- Hf4V2O11 [C2/m]: GGA-PBE unit cell volume (34 atoms) 455.3 Å³
- dialuminum trisulfide [R-3c]: r²SCAN volume of the conventional unit cell (hexagonal axes) 517.2 Å³, number of formula units Z 6
- Ba8Se5S2 [I4/mmm]: r²SCANh unit-cell volume 1142 Å³, number of formula units Z 2
- PdB [I41/amd]: r²SCAN-L unit cell volume 172.4 Å³, number of atoms in the cell 16